formula  symmetry  system  method  remark  result
Al$_3$AgMn$_2$  P4/mmm, tetragonal  -3% uniaxial deformation along [001]  PBEsol  -  electronic density of states near the Fermi level (within about 0.2 eV) 0.569 states/eV per atom; spin polarization around the Fermi energy -36.92 %; largest on-site spin moment 1.972 Bohr magnetons; spin-orbit-induced magnetic anisotropy energy (positive for an easy axis) 0.088 meV per atom; magnetocrystalline anisotropy energy density (positive for an easy axis) 1.034 MJ/m³; orbital contribution to the magnetic moment of the most magnetic element 0.031 Bohr magnetons
WTiS$_2$Se$_2$  Cm, monoclinic  -  SCAN+rVV10  -  electronic density of states near the Fermi level (within about 0.2 eV) 0.449 states/eV per atom
Co2PtCu2Al3  Pmm2  -  PBEsol  -  electronic density of states near the Fermi level (within about 0.2 eV) 0.472 states/eV per atom
MgPtLa$_2$N  P4/mmm, tetragonal  -  HSE06  -  electronic density of states near the Fermi level (within about 0.2 eV) 0.429 states/eV per atom; G$_H$ 46.82 GPa; VRH Young's modulus 119.8 GPa; C11 153.2 GPa; C12 66.59 GPa; C13 53.10 GPa
AuCa$_2$  Cmce, orthorhombic  -  r2SCAN  -  electronic density of states near the Fermi level (within about 0.2 eV) 0.744 states/eV per atom
CuHfGe$_2$  P4/nmm, tetragonal  (100)-oriented surface, film 3.8 angstroms in thickness  r2SCAN+SOC  -  electronic density of states near the Fermi level (within about 0.2 eV) 0.409 states/eV per atom
ZnMg$_2$Te$_3$  P$\bar{3}$m1, trigonal  -  PBEsol  -  electronic density of states near the Fermi level (within about 0.2 eV) 0.252 states/eV per atom
Ga3In2P4Sb  Imm2  on the lattice of Ga3In2As4Sb  optB88-vdW  -  electronic density of states near the Fermi level (within about 0.2 eV) 0.047 states/eV per atom
ordered Al$_{0.5}$Ga$_{0.5}$  Pm$\bar{3}$m, cubic  -  MGGAC  -  electronic density of states near the Fermi level (within about 0.2 eV) 0.382 states/eV per atom; Fermi velocity averaged over the Fermi surface 17.12 10⁵ m/s
GaFe  Pm$\bar{3}$m, cubic  -  HSE06  -  electronic density of states near the Fermi level (within about 0.2 eV) 0.653 states/eV per atom; spin polarization around the Fermi energy -63.15 %; C11 -348.5 GPa; C12 251.5 GPa; C44 -372.9 GPa; largest on-site spin moment 3.093 Bohr magnetons
SnPd$_3$  Fm$\bar{3}$m, cubic  -  LDA  -  electronic density of states near the Fermi level (within about 0.2 eV) 0.410 states/eV per atom; Fermi velocity averaged over the Fermi surface 8.456 10⁵ m/s
NbRh2Al3  P4/mmm  (110) surface, 4.2 Å film  r2SCAN  -  electronic density of states near the Fermi level (within about 0.2 eV) 0.414 states/eV per atom
Nb$_2$MgC  R3m, rhombohedral  -  r2SCAN+rVV10  -  electronic density of states near the Fermi level (within about 0.2 eV) 0.461 states/eV per atom; Fermi velocity averaged over the Fermi surface 2.734 10⁵ m/s
V$_2$NbCN$_2$  Amm2, orthorhombic  with the lattice vectors of NbMo$_2$CN$_2$  HSE06  -  electronic density of states near the Fermi level (within about 0.2 eV) 0.486 states/eV per atom
MoGeO$_2$  R$\bar{3}$m, rhombohedral  -1% uniaxial deformation along [11$\bar{2}$0]  rMS-RPBEl  doubtful  electronic density of states near the Fermi level (within about 0.2 eV) 0.331 states/eV per atom
Sn$_3$NbS$_8$  P2/m, monoclinic  freestanding sheet, number of layers: 1  HSEsol  doubtful: the cells may differ in a second way, such as a distortion that only some of them made, so their differences needn't come from the stated change  electronic density of states near the Fermi level (within about 0.2 eV) 0.129 states/eV per atom
ordered VW$_{0.5}$Mo$_{0.5}$  Fm$\bar{3}$m, cubic  external pressure of 3 GPa  PBEsol  -  electronic density of states near the Fermi level (within about 0.2 eV) 0.695 states/eV per atom; Fermi velocity averaged over the Fermi surface 6.434 10⁵ m/s
Ta2Rh2In  I4/mmm  -  PBEsol  -  electronic density of states near the Fermi level (within about 0.2 eV) 0.772 states/eV per atom
La$_3$Se$_2$S  Immm, orthorhombic  -  PBEsol  -  electronic density of states near the Fermi level (within about 0.2 eV) 0.579 states/eV per atom
Cr7Ga  I4/mmm  -  PBEsol  doubtful  electronic density of states near the Fermi level (within about 0.2 eV) 0.586 states/eV per atom; spin polarization around the Fermi energy 5.10 %; G$_H$ 113.5 GPa; VRH Young's modulus 266.2 GPa; C11 253.7 GPa; C12 18.28 GPa
InPd$_2$Sr  P6$_3$/mmc, hexagonal  (11$\bar{2}$0)-oriented surface, film 9.2 angstroms in thickness  r2SCAN  doubtful  electronic density of states near the Fermi level (within about 0.2 eV) 0.394 states/eV per atom
ScHfZnSn  P4mm  -  HSE06  -  electronic density of states near the Fermi level (within about 0.2 eV) 0.766 states/eV per atom; Fermi velocity averaged over the Fermi surface 3.490 10⁵ m/s
Al$_3$Ba$_2$Si  P$\bar{6}$m2, hexagonal  with the lattice vectors of Ba$_2$Ga$_3$Si  PBEsol  -  electronic density of states near the Fermi level (within about 0.2 eV) 0.796 states/eV per atom; directionally averaged bare plasma frequency 3.238 eV; basal-plane Drude plasma energy ħω_p 3.796 eV; unscreened plasma frequency along c 1.623 eV; ρ$_{0λ}$ averaged over transport directions 20.27 10⁻¹⁶ Ω m²; product of resistivity and electron mean free path in the ab plane 14.79 10⁻¹⁶ Ω m²
Pt$_4$Rh$_3$  Immm, orthorhombic  +1.2% uniaxial deformation along [001]  PBEsol  -  electronic density of states near the Fermi level (within about 0.2 eV) 1.758 states/eV per atom; strain energy 1.892 meV per atom; σ (uniaxial, tension positive) 3.355 GPa